Q: What does r2SCAN+D3(BJ) give for AsCd₂ClI₂Mg (Pm) (remark: doubtful)?
A: The reciprocal of the direction-averaged inverse hole effective mass is 0.385 mₑ.

Q: What does HSE06 give for BeCdP₄Si₂ (I4̄)?
A: The reciprocal of the direction-averaged inverse hole effective mass is 0.322 mₑ.